Task: estimate the r2SCAN+rVV10 with HSE06 band edges result for Li in an interstitial position in palladium(II) selenite [P21/m] (assuming phase equilibrium with the bulk decomposition products).
Answer: E_f(q = +1, E_F = E_VBM) -0.10 eV and E_f(q = 0, E_F = E_VBM) 1.87 eV

Q: What does r2SCAN+rVV10 with HSE06 band edges give for a Tl antisite on the Lu site in TlLuTe2 [R-3m] (under the most favorable growth conditions for the defect) (remark: further charges may be stable; Its formation energy is below zero at every Fermi level, so either the crystal takes up this defect in bulk, or a competing phase that would limit it isn't listed)?
A: The E_f(q = -2, E_F = E_VBM) is -0.18 eV.

Q: What does r2SCAN with HSE06 band edges give for a vacancy on the Cd sublattice in ordered AgCd0.5Zn1.5GaS4 [P1] (under the most favorable growth conditions for the defect) (remark: further charges may be stable)?
A: The E_f(q = +2, E_F = E_VBM) is 1.58 eV, the E_f(q = 0, E_F = E_VBM) is 2.41 eV, the E_f(q = -1, E_F = E_VBM) is 2.82 eV and the E_f(q = -2, E_F = E_VBM) is 3.87 eV.

Q: What does r2SCAN with HSE06 band edges give for a Be substitutional on B in stillwellite-type barium borophosphate (under the most favorable growth conditions for the defect) (remark: further charges may be stable)?
A: The E_f(q = +1, E_F = E_VBM) is 1.36 eV, the E_f(q = 0, E_F = E_VBM) is 1.10 eV and the E_f(q = -1, E_F = E_VBM) is 2.84 eV.

Task: estimate the r2SCAN+rVV10 with HSE06 band edges result for a Re substitutional on W in ordered WSe0.5S1.5 [Pm] (Wyckoff position 1b at (0.49, 0.5, 1.0), most favourable chemical potential limit for the defect).
Answer: E_f(q = +1, E_F = E_VBM) 0.20 eV and E_f(q = 0, E_F = E_VBM) 1.20 eV

Q: What does r2SCAN with HSE06 band edges give for a vacancy on the Ba sublattice in BaMgO2 [P4/nmm] (under the most favorable growth conditions for the defect) (remark: further charges may be stable)?
A: The E_f(q = -1, E_F = E_VBM) is 3.86 eV and the E_f(q = -2, E_F = E_VBM) is 4.99 eV.

Task: estimate the r2SCAN with HSE06 band edges result for interstitial O in ZnO [P63mc] (in the growth that favours it most).
Answer: E_f(q = +1, E_F = E_VBM) 2.27 eV, E_f(q = 0, E_F = E_VBM) 3.14 eV, E_f(q = -1, E_F = E_VBM) 5.80 eV and E_f(q = -2, E_F = E_VBM) 8.32 eV

Q: What does r2SCAN with HSE06 band edges give for the Ge self-interstitial in Sr3GeO5 [P4/ncc] (under the most favorable growth conditions for the defect) (remark: further charges may be stable)?
A: The E_f(q = +4, E_F = E_VBM) is -3.63 eV, the E_f(q = +1, E_F = E_VBM) is 1.96 eV, the E_f(q = 0, E_F = E_VBM) is 4.64 eV and the E_f(q = -1, E_F = E_VBM) is 8.57 eV.